Computed values

We ran r²SCAN+rVV10 on C24H30CdN4O10S2 (space group No. 5) and found that its center-to-center distance between adjacent layers in the bulk is 14.11 angstrom and its shortest distance between atoms in adjacent layers is 2.35 angstrom. When Pt2Te (space group No. 63) is calculated with r²SCAN+rVV10, the center-to-center distance between adjacent layers in the bulk is 8.02 angstrom and the shortest distance between atoms in adjacent layers is 3.70 angstrom.